Crystal; Symmetry; Method; Result
Ge3O8Ti; C2/m, No. 12; r2SCAN meta-GGA; "volume of the conventional unit cell 231.3 Å³; number of atoms in the cell 24"
AuClCs4I2; P2/m, No. 10; r2SCAN meta-GGA; "volume of the conventional unit cell 414.6 Å³; number of formula units Z 1; volume per atom 51.83 Å³"
Al2C3Ti5 MAX phase; -; DFT (PBE); cell volume (hexagonal axes, Z = 3) 397.9 Å³
As4B5O20Sb; C2, No. 5; r²SCAN+rVV10; "cell volume V 691.2 Å³; number of formula units Z 2; volume per atom 11.52 Å³"
GaLa2Y; P4/mmm, No. 123; HSE12+SOC; cell volume (Z = 1) 118.2 Å³
Al4La; I4/mmm, No. 139; RPBE; "cell volume 218.4 Å³; number of formula units Z 2"
L12 MnNi3; Pm-3m, No. 221; DFT (PBEsol); "conventional cell volume 43.05 Å³; number of atoms in the cell 4; volume per atom 10.76 Å³"
rock-salt LaAs; Fm-3m; PBE+D3(BJ); "volume of the unit cell (8 atoms) 230.9 Å³; volume per atom 28.87 Å³"
CsPtUTe3; Cmcm; r²SCAN+rVV10; "volume of the unit cell (24 atoms) 805.4 Å³; volume per atom 33.56 Å³"
zinc blende indium monophosphide; -; DFT (PBE); volume of the unit cell (Z = 4) 211.5 Å³
GeMg3S4; I-42m, No. 121; TM; "unit cell volume (Z = 2) 376.9 Å³; volume per atom 23.56 Å³"
Cr2SnTe5; C2/m, No. 12; r²SCAN+rVV10; "unit cell volume 880.0 Å³; number of formula units Z 4"
As2GaSc; R-3m, No. 166; DFT (PBEsol); "unit cell volume (hexagonal axes) 234.0 Å³; number of formula units Z 3"
HfSn2SiO8; C2/m; DFT (PBE); "cell volume 272.8 Å³; number of atoms in the cell 24"
CoFe2Ni4; Imm2, No. 44; DFT (PBEsol); "unit-cell volume 148.7 Å³; number of atoms in the cell 14"
Ag6F12Si; P-1, No. 2; r2SCAN meta-GGA; "unit cell volume 269.8 Å³; number of atoms in the cell 19"
Br3ILa4Pt4; Cm, No. 8; PET-OMat-S+D3(BJ) (machine-learned potential); cell volume V (24 atoms) 714.5 Å³
SnZnS2; P-3m1; DFT (PBEsol); "unit-cell volume (4 atoms) 78.83 Å³; volume per atom 19.71 Å³"
F6PdSn; I4/m, No. 87; r2SCAN meta-GGA; "unit-cell volume 263.2 Å³; number of formula units Z 2"
AsGePPbSn; P1, No. 1; r²SCAN+rVV10; "volume of the conventional unit cell 131.6 Å³; number of formula units Z 1"
MoNb3Ru2; P4/mmm, No. 123; MACE-MPA-0 (machine-learned potential); conventional cell volume (Z = 1) 98.56 Å³
Cs2Mo3O10; C2/c, No. 15; r2SCAN meta-GGA; "conventional cell volume 1171 Å³; number of formula units Z 4"
rock salt lithium bromide; -; r2SCAN meta-GGA; "cell volume V 165.9 Å³; number of formula units Z 4; volume per atom 20.74 Å³"
Ag4Hf2S4TeSe; Cm; r2SCAN meta-GGA; "volume of the unit cell 578.4 Å³; number of atoms in the cell 24"
Zr2PtNi; P4/mmm; WC; "unit cell volume 68.50 Å³; number of formula units Z 1; volume per atom 17.13 Å³"
Y2Hf3NbRh6; I4mm; DFT (PBEsol); cell volume (Z = 2) 425.7 Å³
InSbSe2; R-3m, No. 166; GAM; "volume of the unit cell (hexagonal axes) 372.1 Å³; number of formula units Z 3; volume per atom 31.00 Å³"
Ba6Bi3N2; I4/mmm, No. 139; MACE-MPA-0 (machine-learned potential); unit cell volume (Z = 2) 900.4 Å³
NaHgTl2; P4/mmm; r2SCAN meta-GGA; "unit cell volume (4 atoms) 107.5 Å³; volume per atom 26.87 Å³"
Bi2Sb2SeTe5; Cm; r²SCAN+D3(BJ); "unit cell volume (20 atoms) 654.5 Å³; volume per atom 32.73 Å³"
Rb3TlRu2O8; P-3m1; r2SCAN meta-GGA; "volume of the unit cell 278.0 Å³; number of formula units Z 1"
O20P4V3W; P2, No. 3; PBE+U; "cell volume V 348.9 Å³; number of formula units Z 1"